Simulation summary

Within full matrix elements in PBEsol, on HSE06's bands, Al2 Mg2 S1 Se4 (space group P-3m1) is found to have a μ_p (full-matrix-element calculation) of 26 cm2/V·s.